DFT results

rev-vdW-DF2 predicts that AlZr3N (Cmcm) has a volume of the unit cell of 346.8 Å³, a number of atoms in the cell of 20 and a volume per atom of 17.34 Å³.